[r²SCAN] Cu1 F9 Pd3 (Cc): second-order elastic constant C46 = -0.9 GPa
[r²SCAN] Cs2KAsO4 (P21/m): second-order elastic constant C44 = 12.5 GPa, second-order elastic constant C55 = 13.8 GPa, second-order elastic constant C66 = 7.1 GPa, second-order elastic constant C15 = 2.8 GPa, second-order elastic constant C25 = 1.4 GPa, second-order elastic constant C35 = 6.3 GPa
[r²SCAN+rVV10 and r²SCAN] Al1 Cu1 Hg2 Te4 (Pmn21): second-order elastic constant C44 = 15.3 GPa, second-order elastic constant C55 = 15.0 GPa, second-order elastic constant C66 = 16.6 GPa
[r²SCAN] Gd3 La5 O12 (P1): second-order elastic constant C45 = 8.9 GPa, second-order elastic constant C46 = 0.4 GPa, second-order elastic constant C56 = 0.2 GPa
[r²SCAN] pentavanadium octasulfide (C2/m): second-order elastic constant C46 = -7.9 GPa
[r²SCAN] Al4 Cu1 Rh1 Sr2 (Amm2): second-order elastic constant C44 = 29.4 GPa, second-order elastic constant C55 = 29.7 GPa, second-order elastic constant C66 = 63.2 GPa
[r²SCAN] In2 Ir1 Mg8 (Immm): second-order elastic constant C44 = 26.8 GPa, second-order elastic constant C55 = 17.7 GPa, second-order elastic constant C66 = 48.0 GPa